DFT results

Task: estimate the DFT (r2SCAN) result for a random alloy of Nb0.5Mn0.5Rh (P4/mmm).
Answer: average magnitude of the local Mn spin moment (atomic spheres) 3.93 μB, average magnitude of the local Nb spin moment (atomic spheres) 0.08 μB and average magnitude of the local Rh spin moment (atomic spheres) 0.11 μB